Formula	Space group	Theory	Remark	Result
Ca2CdPBi	Cmc21, orthorhombic	SCAN+rVV10	-	onset of strong absorption (10 per μm) 1.871 eV; reflectance at 589 nm 40.56 %; refractive index at 589 nm 4.384; extinction coefficient at 589 nm 0.718; refractive index at 193 nm 1.098; extinction coefficient at 193 nm 1.829
La3AuSnS7	P63	r²SCAN	without LO-TO splitting	top optical phonon 387 cm⁻¹